When monoclinic VIrO₃ (Pm) is calculated with r2SCAN+U (remark: the magnetic order is undecided), the largest site-resolved magnetic moment is 0.89 Bohr magnetons, the saturation magnetic polarisation Js is 0.29 T, the magnitude of the spin polarisation of the Fermi-level density of states is 17 % and the ferromagnetic stabilization energy relative to the lowest competing magnetic order is 0.0 meV per magnetic atom.
We ran r2SCAN with HSE06 band edges on a Fe substitutional on Ca in tetragonal Ca₃BN₃ (P4/mmm) (1a site at (0, 0, 0)) and found that its zero-phonon energy for hole capture at a centre of charge 0 is 0.80 eV and its classical energy barrier for hole capture by multiphonon emission at charge 0 is 0.00 eV.